DFT results

Task: estimate the r2SCAN meta-GGA result for the XPS Ti 2p signal of TiCu2 intermetallic (#63) (reference: titanium, in space group 194).
Answer: binding energy from the Fermi level 453.75 eV, binding energy shift -0.05 eV, initial state part of the shift 0.33 eV and screening part of the shift -0.38 eV